DFT results

Ga9Ni2Tm3 (Immm, No. 71) by r²SCAN -> width of the hyperbolic energy window 0.00 eV, chroma C* 2, color coordinate L* 79, redness (a*) -1, colour coordinate b* 1, minimum plasma frequency over polarization directions 2.73 eV